We ran PBEsol, with HSE06's band energies on chalcopyrite CuBSe2 and found that its μ(m*_DOS/m_0)^(3/2) for holes is 330 cm² V⁻¹ s⁻¹ and its in-plane hole mobility (ab plane of a tetragonal, trigonal or hexagonal crystal) is 650 cm² V⁻¹ s⁻¹.